First-principles data

cubic NbO (space group #221), element: Li; derived from the filling of voids (the only filling that fitted); Li insertion capacity 80 mAh/g
rhombohedral MgNiCo3O8 (space group #160), element: Li; derived from the filling of voids (a learned potential's choice of filling); Li insertion capacity 68 mAh/g